{"formula": "PdCo8 intermetallic", "sg": "I4/mmm", "xc": "PET-OMat-S (machine-learned potential)", "cell volume (Z = 2) [Å³]": 205.6}
{"formula": "TaMoC2", "sg": "P4/mmm", "xc": "DFT-PBEsol", "unit-cell volume [Å³]": 42.32, "number of formula units Z": 1}
{"formula": "Pb3MgS4", "sg": "R-3m", "xc": "DFT-r2SCAN", "unit-cell volume (hexagonal axes, Z = 3) [Å³]": 584.6, "volume per atom [Å³]": 24.36}
{"formula": "aluminum tin tantalum oxide (AlSn2TaO6)", "sg": "Fm-3m", "xc": "DFT-r2SCAN", "unit cell volume [Å³]": 475.9, "number of atoms in the cell": 40}
{"formula": "CsCdIn2 intermetallic", "sg": "Cmcm", "xc": "r²SCAN+rVV10", "volume of the unit cell [Å³]": 620.0, "number of formula units Z": 4}
{"formula": "indium aluminum phosphide (InAl2P3)", "sg": "Cc", "xc": "DFT-r2SCAN", "unit cell volume (24 atoms) [Å³]": 530.4}
{"formula": "Ti3PdO", "sg": "Pm-3m", "xc": "DFT-r2SCAN", "unit-cell volume (Z = 1) [Å³]": 68.05}
{"formula": "Pb2Fe2OS2F2", "sg": "I4/mmm", "xc": "PET-OMat-S (machine-learned potential)", "volume of the unit cell [Å³]": 311.2, "number of atoms in the cell": 18}
{"formula": "ZrSi3C2Ge2", "sg": "Amm2", "xc": "DFT-r2SCAN", "volume of the unit cell [Å³]": 263.9, "number of formula units Z": 2}
{"formula": "indium gallium aluminum arsenide (In2Ga3AlAs6)", "sg": "Cm", "xc": "MACE-MPA-0 (machine-learned potential)", "cell volume [Å³]": 616.5, "number of formula units Z": 2, "volume per atom [Å³]": 25.69}
{"formula": "Si2GeSn", "sg": "Cm", "xc": "DFT-r2SCAN", "unit cell volume (16 atoms) [Å³]": 400.2}
{"formula": "Li3AgGe2O6", "sg": "P21", "xc": "r²SCAN+D3(BJ)", "unit cell volume (Z = 2) [Å³]": 280.5}